{"compound": "V4Co2BeB12", "space_group": "Immm, #71", "method": "r2SCAN", "formation energy from the elements [eV atom⁻¹]": -0.54}
{"compound": "rock-salt BaTe", "space_group": "Fm-3m", "system": "K on Ba's site, in the growth that favours it most", "method": "r2SCAN+rVV10 with HSE06 band edges", "remark": "further charges may be stable", "E_f(q = +1, E_F = E_VBM) [eV]": 1.56, "E_f(q = 0, E_F = E_VBM) [eV]": 0.96, "E_f(q = -1, E_F = E_VBM) [eV]": 1.16}
{"compound": "Cu2SO3", "space_group": "P21/c", "system": "-0.8% biaxial strain in the (010) plane", "method": "PBEsol", "remark": "doubtful", "harmonic mean of the directional hole effective masses [mₑ]": 4.206}
{"compound": "Sn(100)/Y3Ge4(001) interface", "method": "r2SCAN+rVV10", "separation work [J/m^2]": 1.44, "shortest interfacial contact distance [Å]": 2.77, "contact potential across the interface [eV]": 1.05}
{"compound": "GaN", "method": "PBEsol", "lowest zone-center optical phonon frequency (negative if imaginary) [cm⁻¹]": 136.1, "mean high-frequency relative permittivity": 5.859, "direction-averaged n(0)": 2.421, "measured": "electronic permittivity 5.3, refractive index 2.33 (wurtzite, visible range)"}
{"compound": "rhombohedral LaAlO3", "system": "complex of a Si atom occupying an Al lattice site and a Si atom occupying an Al lattice site (SiAl–SiAl)", "method": "HSE06", "net spin magnetic moment m_s at defect charge +2 [Bohr magnetons]": 0}
{"compound": "C4H9NO4Se", "space_group": "Pc, #7", "method": "HSE06+D3(BJ)", "calculated lowest direct bandgap [eV]": 5.293, "harmonic mean of the directional hole effective masses [mₑ]": 2.265}
{"compound": "BaZnGa2Cd", "space_group": "I-4m2, #119", "method": "SOGGA", "N(E) within ~0.2 eV of E_F [states/eV per atom]": 0.405}
{"compound": "Ga5AlN2As4", "space_group": "P3m1", "method": "LAK", "remark": "doubtful: it includes the strain energy of another functional's geometry", "formation energy from the elements [eV atom⁻¹]": -0.24}
{"compound": "LaBiO4", "space_group": "P21/c, #14", "method": "r2SCAN", "formation energy from the elements [eV atom⁻¹]": -2.17}
{"compound": "ZnO", "space_group": "P63mc, #186", "system": "Cu atom occupying a Zn lattice site (CuZn), growth environment in which the defect forms most readily, lattice site 2b (1/3, 2/3, 0.83)", "method": "r2SCAN with HSE06 band edges", "E_f(q = 0, E_F = E_VBM) [eV]": 0.82, "E_f(q = -1, E_F = E_VBM) [eV]": 3.37}
{"compound": "Sr3Hf2TiO9", "space_group": "P-3m1, #164", "method": "r2SCAN", "formation energy from the elements [eV atom⁻¹]": -3.55}
{"compound": "SrCaNI", "space_group": "P-3m1, #164", "system": "biaxially strained by -0.5% in the (0001) plane", "method": "r2SCAN", "strain energy E_s [meV/atom]": 0.483, "direction-averaged in-plane stress σ_ip (positive for tension) [GPa]": -0.628}
{"compound": "Sr2TeS", "space_group": "P4/mmm, #123", "method": "r2SCAN+rVV10", "pressure derivative of the band gap [meV/GPa]": -59.0, "calculated band gap volume deformation potential [eV]": 2.53, "calculated volume deformation potential of the minimum direct band gap [eV]": 2.53, "K [GPa]": 42.9}
{"compound": "Rb3WI2F6", "space_group": "C2/m, #12", "method": "r2SCAN+U", "N_v at 300 K [per cm³]": 2e+20, "splitting between the top valence band and the next same-spin band [eV]": 0.10, "splitting between the highest spin-up and highest spin-down valence states [eV]": 0.00}
{"compound": "K2TaBiO6", "space_group": "Fm-3m, #225", "method": "HSE06", "crystal density [g/cm³]": 7.005, "average distance from each atom to its closest neighbor [Å]": 2.168, "lattice constant a [Å]": 8.118, "⟨d⟩ from the K site to its 3 NNs [Å]": 2.870}
{"compound": "RbTlGa2Cl8", "space_group": "R-3, #148", "method": "r2SCAN+rVV10", "energy offset between the first and second valence bands [eV]": 0.16}
{"compound": "RbBaPaS4", "space_group": "I4mm", "method": "r2SCAN+rVV10", "volume per atom [A^3/atom]": 31.2}
{"compound": "Na3CeU3Se8", "space_group": "R-3m, #166", "method": "r2SCAN+rVV10", "magnetisation μ_0M [T]": 0.25, "P(E_F) [%]": 100}
{"compound": "MnFe5Al6", "space_group": "C2/m, #12", "system": "double counting: fixed, bands: r2scan, kelvin: 600", "method": "r2SCAN+DMFT at 600 K with a fixed double counting, paramagnetic, with an assumed rate for phonons", "remark": "with mostly assumed scattering", "ρ(T = 600 K) calculated within DMFT [μΩ cm]": 61, "Seebeck coefficient S of the paramagnetic phase at T = 600 K from DMFT [uV/K]": 4}
{"compound": "RbSi", "space_group": "P-43n", "method": "r2SCAN", "G [GPa]": 7.7, "elastic modulus (E) [GPa]": 19.9, "Poisson ratio (ν)": 0.29, "crystal density [g/cm³]": 2.69, "K [GPa]": 15.6, "A_U": 0.16}
{"compound": "BaCuP2O7", "space_group": "P-1, #2", "system": "O 1s level, reference: IrO2, in space group 136", "method": "r2SCAN", "binding energy with respect to the top of the valence band [eV]": 529.82, "core-level shift (CLS) [eV]": -0.18, "initial-state contribution to the core-level shift [eV]": -2.76, "final-state contribution to the core-level shift [eV]": 2.58}
{"compound": "K2TiSi6O15", "space_group": "P21, #4", "method": "r2SCAN", "mean Bader charge on potassium atoms [e]": 0.90, "mean Bader charge on titanium atoms [e]": 2.47, "mean Bader charge on silicon atoms [e]": 3.34, "mean Bader charge on oxygen atoms [e]": -1.62}
{"compound": "CaPbHf2O6", "space_group": "Imm2", "method": "r2SCAN", "formation energy from the elements [eV atom⁻¹]": -3.28}